According to r2SCAN, GaAlInB2N5 in Cm has a static dielectric constant of 17.6. According to r2SCAN, Bi2W3O10(TeO3)2 in C2/c has a static dielectric constant of 33.5. According to r2SCAN and r2SCAN+rVV10, Bi2GeS4 in Pnma has a static dielectric constant of 54.5. At the r2SCAN level, RbBS3 in P21/c shows a static dielectric constant of 7.0. According to r2SCAN, Ca2NCl in R-3m has a static dielectric constant of 12.3. At the r2SCAN level, LiBa4CuO4(CO3)2 in I-42m shows a static dielectric constant of 18.2.